DFT results

## PbGe (Cm)
PBEsol results
unit cell volume: 445.4 Å³
number of formula units Z: 8

## Co3SiH (I4/mcm)
r2SCAN results
unit cell volume: 174.2 Å³
number of atoms in the cell: 20
volume per atom: 8.710 Å³

## full-Heusler ZrCo2Ga (Fm-3m)
PBEsol results
unit cell volume: 213.5 Å³
number of atoms in the cell: 16
volume per atom: 13.34 Å³

## LuCsTeSe (R3m)
r2SCAN+D3(BJ)-ATM results
unit cell volume (hexagonal axes, Z = 3): 409.6 Å³

## AlCoBa2 (R3m)
HSE06 results
unit cell volume (hexagonal axes): 430.7 Å³
number of formula units Z: 3

## TiSr2SiO6 (P2_12_12_1)
r2SCAN results
unit cell volume (Z = 4): 547.6 Å³
volume per atom: 13.69 Å³

## InAu2 (P6_3/mmc)
PET-OMat-S (machine-learned potential) results
unit cell volume: 118.7 Å³
number of formula units Z: 2

## PuTlK2Cl6 (P2_1/c)
r2SCAN+U results
unit cell volume: 651.2 Å³
number of formula units Z: 2
volume per atom: 32.56 Å³

## Mn2Mg4SiO8 (I4/mmm)
r2SCAN+U results
unit cell volume: 306.3 Å³
number of formula units Z: 2

## SmOBr (P4/nmm)
r2SCAN results
unit cell volume (6 atoms): 129.2 Å³

## VMo3S7Se (P3m1)
rev-vdW-DF2 results
unit cell volume (Z = 1): 215.6 Å³

## Zn2Ca2Ba (Cmmm)
SOGGA results
unit cell volume: 317.0 Å³
number of formula units Z: 2